Q: What does r2SCAN give for Ti2MoRu (Fm-3m)?
A: The density is 8.086 g/cm³, the mean distance to the nearest neighbour is 2.693 Å, the lattice constant a is 6.219 Å and the mean distance from the Ti site to its 8 nearest neighbours is 2.693 Å.

Task: estimate the r2SCAN result for Ag4CdGe2S7 (Cc).
Answer: density 4.78 g/cm³, energy above competing phases 4 meV/atom and cohesive energy 3.31 eV/atom